First-principles data

compound & symmetry & theory & total (electronic + ionic) dielectric constant \\
\hline
GeNbWO5N & Cc & r2SCANh & 30 \\